γ-lead tetragermanate by r²SCAN -> electron effective mass 2.20 electron masses
Ba2Ag2Cd2S5 (C2/m) by r2SCAN+D4 -> electron effective mass 0.26 electron masses